Calculated properties

Crystal  Space group  Method  Remark  Result
ScSbSe₃  No. 11  HSE06 + spin-orbit coupling  -  thermoelectric power of the undoped crystal at 600 K 86 uV/K; thermoelectric power of the undoped crystal at 900 K 68 uV/K
Pt₂SeS₃  No. 12  r2SCAN + spin-orbit coupling  The undoped crystal's own electrons and holes change the coefficient by 10 μV/K or more up to 10¹⁹ per cm³ at 900 K, and the second set's often at heavier doping and lower temperature too. Those values, of which some even have their sign reversed, hang on the gap, and on giving electrons and holes the same relaxation time. r2SCAN usually makes a gap too narrow. HSE06 gives these bands a gap of 1.45 eV  intrinsic S(600 K) along the σ_max axis -478 uV/K; intrinsic S(900 K) along the σ_max axis -308 uV/K; intrinsic thermopower along the second most conductive direction at 600 K -367 uV/K; intrinsic thermopower along the second most conductive direction at 900 K -293 uV/K; thermoelectric power of the undoped crystal along its least conducting principal axis at 600 K -453 uV/K; thermoelectric power of the undoped crystal along its least conducting principal axis at 900 K -380 uV/K
RhBi2  P-1  r2SCAN + spin-orbit coupling  The undoped crystal's own electrons and holes change the coefficient by 10 μV/K or more up to 10²¹ per cm³ at 300 K, up to 10²¹ at 600 K and up to 10²¹ at 900 K, and the second set's often at heavier doping and lower temperature too. Those values hang on the overlap, and on giving electrons and holes the same relaxation time. HSE06 gives these bands no gap  thermoelectric power of the undoped crystal at 300 K 4 uV/K; thermoelectric power of the undoped crystal at 600 K 4 uV/K; thermoelectric power of the undoped crystal at 900 K 4 uV/K
Cu₃AsSe₃S  No. 8  r2SCAN + spin-orbit coupling  The undoped crystal's own electrons and holes change the coefficient by 10 μV/K or more up to 10²¹ per cm³ at 300 K, up to 10²¹ at 600 K and up to 10²¹ at 900 K, and the second set's often at heavier doping and lower temperature too. Those values hang on the overlap, and on giving electrons and holes the same relaxation time. r2SCAN can close a real gap. HSE06 gives these bands no gap  intrinsic S(300 K) along the σ_max axis 21 uV/K; intrinsic S(600 K) along the σ_max axis 32 uV/K; intrinsic S(900 K) along the σ_max axis 37 uV/K; intrinsic thermopower along the second most conductive direction at 300 K 16 uV/K; intrinsic thermopower along the second most conductive direction at 600 K 21 uV/K; intrinsic thermopower along the second most conductive direction at 900 K 25 uV/K
ZnInAsSe  R3m  r2SCAN + spin-orbit coupling  The undoped crystal's own electrons and holes change the coefficient by 10 μV/K or more up to 10¹⁹ per cm³ at 900 K, and the second set's often at heavier doping and lower temperature too. Those values hang on the gap, and on giving electrons and holes the same relaxation time. r2SCAN usually makes a gap too narrow. HSE06 gives these bands a gap of 0.90 eV  thermoelectric power of the undoped crystal at 300 K -534 uV/K; thermoelectric power of the undoped crystal at 600 K -319 uV/K; thermoelectric power of the undoped crystal at 900 K -222 uV/K
YNbN₂  No. 194  HSE06 + spin-orbit coupling  -  Seebeck coefficient along a at zero doping and T = 300 K 432 uV/K; Seebeck coefficient along a at zero doping and T = 600 K 223 uV/K; Seebeck coefficient along a at zero doping and T = 900 K 146 uV/K; thermoelectric power of the undoped crystal parallel to the c axis at 300 K -699 uV/K; thermoelectric power of the undoped crystal parallel to the c axis at 600 K -451 uV/K; thermoelectric power of the undoped crystal parallel to the c axis at 900 K -362 uV/K
Ge₂Sb₂Se₅  No. 164  r2SCAN + spin-orbit coupling  The undoped crystal's own electrons and holes change the coefficient by 10 μV/K or more up to 10¹⁸ per cm³ at 600 K and up to 10¹⁹ at 900 K, and the second set's often at heavier doping and lower temperature too. Those values hang on the gap, and on giving electrons and holes the same relaxation time. r2SCAN usually makes a gap too narrow. HSE06 gives these bands a gap of 0.38 eV  thermoelectric power of the undoped crystal at 600 K 70 uV/K; thermoelectric power of the undoped crystal at 900 K 53 uV/K
ZnTe  No. 186  r2SCAN + spin-orbit coupling  -  thermoelectric power of the undoped crystal at 900 K -570 uV/K
hexagonal-diamond Ge  No. 194  r2SCAN + spin-orbit coupling  The undoped crystal's own electrons and holes change the coefficient by 10 μV/K or more up to 10¹⁹ per cm³ at 300 K, up to 10¹⁹ at 600 K and up to 10²⁰ at 900 K, and the second set's often at heavier doping and lower temperature too. Those values, of which some even have their sign reversed, hang on the gap, and on giving electrons and holes the same relaxation time. r2SCAN can close a real gap. HSE06 gives these bands a gap of 0.29 eV  thermoelectric power of the undoped crystal at 300 K -78 uV/K; thermoelectric power of the undoped crystal at 600 K -110 uV/K; thermoelectric power of the undoped crystal at 900 K -141 uV/K
Y₄C₇  No. 14  HSE06 + spin-orbit coupling  -  intrinsic S(300 K) along the σ_max axis -341 uV/K; intrinsic S(600 K) along the σ_max axis -208 uV/K; intrinsic S(900 K) along the σ_max axis -171 uV/K; intrinsic thermopower along the second most conductive direction at 300 K 187 uV/K; intrinsic thermopower along the second most conductive direction at 600 K 130 uV/K; intrinsic thermopower along the second most conductive direction at 900 K 93 uV/K
AgZn₂GaO₄  No. 121  HSE06 + spin-orbit coupling  -  thermoelectric power of the undoped crystal at 900 K -778 uV/K
AgMg₂InSe₄  No. 8  HSE06 + spin-orbit coupling  -  intrinsic S(600 K) along the σ_max axis -267 uV/K; intrinsic S(900 K) along the σ_max axis -170 uV/K; intrinsic thermopower along the second most conductive direction at 600 K -882 uV/K; intrinsic thermopower along the second most conductive direction at 900 K -625 uV/K; thermoelectric power of the undoped crystal along its least conducting principal axis at 600 K -1004 uV/K; thermoelectric power of the undoped crystal along its least conducting principal axis at 900 K -685 uV/K
NiN₂Se₂  No. 12  HSE06 + spin-orbit coupling  -  thermoelectric power of the undoped crystal at 600 K -27 uV/K; thermoelectric power of the undoped crystal at 900 K -50 uV/K
SrZnAsF  P4/nmm  r2SCAN + spin-orbit coupling  The undoped crystal's own electrons and holes change the coefficient by 10 μV/K or more up to 10¹⁸ per cm³ at 900 K, and the second set's often at heavier doping and lower temperature too. Those values hang on the gap, and on giving electrons and holes the same relaxation time. r2SCAN usually makes a gap too narrow. HSE06 gives these bands a gap of 1.42 eV  thermoelectric power of the undoped crystal at 600 K -333 uV/K; thermoelectric power of the undoped crystal at 900 K -196 uV/K
Er2MgGe2  P4/mbm  r2SCAN + spin-orbit coupling  The undoped crystal's own electrons and holes change the coefficient by 10 μV/K or more up to 10²¹ per cm³ at 300 K, up to 10²¹ at 600 K and up to 10²¹ at 900 K, and the second set's often at heavier doping and lower temperature too. Those values hang on the overlap, and on giving electrons and holes the same relaxation time. r2SCAN can close a real gap. In the DFT code and without spin-orbit coupling, HSE06 gives these bands no gap  Seebeck coefficient along a at zero doping and T = 300 K 6 uV/K; Seebeck coefficient along a at zero doping and T = 600 K 13 uV/K; Seebeck coefficient along a at zero doping and T = 900 K 20 uV/K; thermoelectric power of the undoped crystal parallel to the c axis at 300 K -2 uV/K; thermoelectric power of the undoped crystal parallel to the c axis at 600 K -5 uV/K; thermoelectric power of the undoped crystal parallel to the c axis at 900 K -9 uV/K
Ba₂SnTe₂S₂  No. 11  r2SCAN + spin-orbit coupling  The undoped crystal's own electrons and holes change the coefficient by 10 μV/K or more up to 10¹⁸ per cm³ at 900 K, and the second set's often at heavier doping and lower temperature too. Those values hang on the gap, and on giving electrons and holes the same relaxation time. r2SCAN usually makes a gap too narrow. HSE06 gives these bands a gap of 1.30 eV  intrinsic S(600 K) along the σ_max axis -722 uV/K; intrinsic S(900 K) along the σ_max axis -559 uV/K; intrinsic thermopower along the second most conductive direction at 600 K 589 uV/K; intrinsic thermopower along the second most conductive direction at 900 K 426 uV/K; thermoelectric power of the undoped crystal along its least conducting principal axis at 600 K -86 uV/K; thermoelectric power of the undoped crystal along its least conducting principal axis at 900 K -100 uV/K
Cu₂O  No. 74  HSE06 + spin-orbit coupling  -  thermoelectric power of the undoped crystal at 600 K -568 uV/K; thermoelectric power of the undoped crystal at 900 K -377 uV/K
Sr₂PdZrO₆  No. 14  r2SCAN + spin-orbit coupling  The undoped crystal's own electrons and holes change the coefficient by 10 μV/K or more up to 10¹⁸ per cm³ at 900 K, and the second set's often at heavier doping and lower temperature too. Those values hang on the gap, and on giving electrons and holes the same relaxation time. r2SCAN usually makes a gap too narrow. HSE06 gives these bands a gap of 2.92 eV  thermoelectric power of the undoped crystal at 900 K -764 uV/K
Ba₅Cd₂Sb₄O₂  No. 12  r2SCAN + spin-orbit coupling  The undoped crystal's own electrons and holes change the coefficient by 10 μV/K or more up to 10¹⁸ per cm³ at 300 K, up to 10²⁰ at 600 K and up to 10²⁰ at 900 K, and the second set's often at heavier doping and lower temperature too. Those values, of which some even have their sign reversed, hang on the gap, and on giving electrons and holes the same relaxation time. r2SCAN usually makes a gap too narrow. HSE06 gives these bands a gap of 0.37 eV  thermoelectric power of the undoped crystal along its least conducting principal axis at 300 K -200 uV/K; thermoelectric power of the undoped crystal along its least conducting principal axis at 600 K 166 uV/K; thermoelectric power of the undoped crystal along its least conducting principal axis at 900 K 130 uV/K
HgCdS₂  No. 115  r2SCAN + spin-orbit coupling  The undoped crystal's own electrons and holes change the coefficient by 10 μV/K or more up to 10¹⁸ per cm³ at 600 K and up to 10¹⁹ at 900 K, and the second set's often at heavier doping and lower temperature too. Those values, of which some even have their sign reversed, hang on the gap, and on giving electrons and holes the same relaxation time. r2SCAN usually makes a gap too narrow. HSE06 gives these bands a gap of 1.22 eV  thermoelectric power of the undoped crystal at 600 K -377 uV/K; thermoelectric power of the undoped crystal at 900 K -232 uV/K
ZnSb₂  No. 14  HSE06 + spin-orbit coupling  -  intrinsic S(600 K) along the σ_max axis 107 uV/K; intrinsic S(900 K) along the σ_max axis 58 uV/K; intrinsic thermopower along the second most conductive direction at 600 K 103 uV/K; intrinsic thermopower along the second most conductive direction at 900 K 131 uV/K; thermoelectric power of the undoped crystal along its least conducting principal axis at 600 K -594 uV/K; thermoelectric power of the undoped crystal along its least conducting principal axis at 900 K -328 uV/K
SrIr₂P₂  No. 154  HSE06 + spin-orbit coupling  -  Seebeck coefficient along a at zero doping and T = 300 K -277 uV/K; Seebeck coefficient along a at zero doping and T = 600 K -201 uV/K; Seebeck coefficient along a at zero doping and T = 900 K -166 uV/K; thermoelectric power of the undoped crystal parallel to the c axis at 300 K 76 uV/K; thermoelectric power of the undoped crystal parallel to the c axis at 600 K 74 uV/K; thermoelectric power of the undoped crystal parallel to the c axis at 900 K 44 uV/K
Se₂S  No. 5  r2SCAN + spin-orbit coupling  -  intrinsic S(900 K) along the σ_max axis 58 uV/K; intrinsic thermopower along the second most conductive direction at 900 K 92 uV/K; thermoelectric power of the undoped crystal along its least conducting principal axis at 900 K 301 uV/K
CuAu-ordered Ga2SbAs  P-4m2  r2SCAN + spin-orbit coupling  The undoped crystal's own electrons and holes change the coefficient by 10 μV/K or more up to 10¹⁹ per cm³ at 600 K and up to 10¹⁹ at 900 K, and the second set's often at heavier doping and lower temperature too. Those values, of which some even have their sign reversed, hang on the gap, and on giving electrons and holes the same relaxation time. r2SCAN usually makes a gap too narrow. HSE06 gives these bands a gap of 0.47 eV  thermoelectric power of the undoped crystal at 300 K -219 uV/K; thermoelectric power of the undoped crystal at 600 K -150 uV/K; thermoelectric power of the undoped crystal at 900 K -115 uV/K
AgBiOS  P4/nmm  r2SCAN + spin-orbit coupling  The undoped crystal's own electrons and holes change the coefficient by 10 μV/K or more up to 10¹⁸ per cm³ at 600 K and up to 10¹⁹ at 900 K, and the second set's often at heavier doping and lower temperature too. Those values, of which some even have their sign reversed, hang on the gap, and on giving electrons and holes the same relaxation time. r2SCAN usually makes a gap too narrow. HSE06 gives these bands a gap of 1.12 eV  thermoelectric power of the undoped crystal at 600 K -201 uV/K; thermoelectric power of the undoped crystal at 900 K -160 uV/K
LaP₂  No. 9  r2SCAN + spin-orbit coupling  The undoped crystal's own electrons and holes change the coefficient by 10 μV/K or more up to 10¹⁸ per cm³ at 600 K and up to 10¹⁹ at 900 K, and the second set's often at heavier doping and lower temperature too. Those values, of which some even have their sign reversed, hang on the gap, and on giving electrons and holes the same relaxation time. r2SCAN usually makes a gap too narrow. HSE06 gives these bands a gap of 1.02 eV  thermoelectric power of the undoped crystal at 600 K -371 uV/K; thermoelectric power of the undoped crystal at 900 K -360 uV/K
D024 HfPd₃  -  r2SCAN + spin-orbit coupling  The undoped crystal's own electrons and holes change the coefficient by 10 μV/K or more up to 10²¹ per cm³ at 300 K, up to 10²¹ at 600 K and up to 10²¹ at 900 K, and the second set's often at heavier doping and lower temperature too. Those values hang on the overlap, and on giving electrons and holes the same relaxation time. HSE06 gives these bands no gap  Seebeck coefficient along a at zero doping and T = 300 K 6 uV/K; Seebeck coefficient along a at zero doping and T = 600 K 12 uV/K; Seebeck coefficient along a at zero doping and T = 900 K 18 uV/K; thermoelectric power of the undoped crystal parallel to the c axis at 300 K -4 uV/K; thermoelectric power of the undoped crystal parallel to the c axis at 600 K -7 uV/K; thermoelectric power of the undoped crystal parallel to the c axis at 900 K -7 uV/K
ZnIn₂Te₂S₂  No. 1  r2SCAN + spin-orbit coupling  -  thermoelectric power of the undoped crystal at 900 K -414 uV/K
Ba₃CaGe₂  No. 72  r2SCAN + spin-orbit coupling  The undoped crystal's own electrons and holes change the coefficient by 10 μV/K or more up to 10¹⁸ per cm³ at 300 K, up to 10¹⁹ at 600 K and up to 10²⁰ at 900 K, and the second set's often at heavier doping and lower temperature too. Those values, of which some even have their sign reversed, hang on the gap, and on giving electrons and holes the same relaxation time. r2SCAN usually makes a gap too narrow. HSE06 gives these bands a gap of 0.33 eV  thermoelectric power of the undoped crystal parallel to the c axis at 300 K -124 uV/K; thermoelectric power of the undoped crystal parallel to the c axis at 600 K -96 uV/K; thermoelectric power of the undoped crystal parallel to the c axis at 900 K -78 uV/K
In₂Te₅  No. 87  HSE06 + spin-orbit coupling  -  Seebeck coefficient along a at zero doping and T = 900 K 133 uV/K; thermoelectric power of the undoped crystal parallel to the c axis at 900 K -835 uV/K
Ag₃CuIn₄Te₈  No. 81  HSE06 + spin-orbit coupling  -  thermoelectric power of the undoped crystal at 600 K -431 uV/K; thermoelectric power of the undoped crystal at 900 K -283 uV/K
SnGe₄Te₄Se  No. 160  r2SCAN + spin-orbit coupling  The undoped crystal's own electrons and holes change the coefficient by 10 μV/K or more up to 10¹⁸ per cm³ at 600 K and up to 10¹⁹ at 900 K, and the second set's often at heavier doping and lower temperature too. Those values hang on the gap, and on giving electrons and holes the same relaxation time. r2SCAN usually makes a gap too narrow. HSE06 gives these bands a gap of 0.61 eV  thermoelectric power of the undoped crystal at 300 K -57 uV/K